Compound  Space group  Method  Result
YV3O6  C2/m  r2SCAN  unit cell volume 236.0 Å³; number of formula units Z 2
PbGe3Si  Imm2  PET-MAD-S 1.6 (machine-learned potential)  unit cell volume (20 atoms) 514.9 Å³; volume per atom 25.74 Å³
Zn8In  I4/mmm  r2SCAN  volume of the unit cell (Z = 2) 281.3 Å³
ZnCdO2  P4/mmm  HSE06  volume of the conventional unit cell 46.32 Å³; number of formula units Z 1; volume per atom 11.58 Å³
Ti2RhPtGe2  P-6m2  OFR2  conventional cell volume (Z = 1) 88.82 Å³
Hg4Zn5CdS6Te4  Cm  Stillinger-Weber (force field)  unit cell volume (40 atoms) 1021 Å³
CaBe2As2  P-3m1  r2SCAN  cell volume 88.58 Å³; number of formula units Z 1
Ca3MgO4  Cmmm  PBEsol  unit-cell volume (16 atoms) 201.7 Å³